Computed values

| compound | space group | theory | remark | result |
|---|---|---|---|---|
| kesterite Ag2GeS4Zn | No. 82 | r2SCAN | signs depend on the cell's orientation | ionic Pockels tensor component r41^ion -1.37 pm/V; ionic Pockels tensor component r63^ion -1.30 pm/V; ionic Pockels tensor component r51^ion 0.27 pm/V; ionic Pockels tensor component r13^ion -0.09 pm/V |
| AlCuSeTe | No. 24 | r2SCAN | signs depend on the cell's orientation | ionic Pockels tensor component r41^ion -0.54 pm/V; ionic Pockels tensor component r52^ion -0.42 pm/V; ionic Pockels tensor component r63^ion -0.30 pm/V |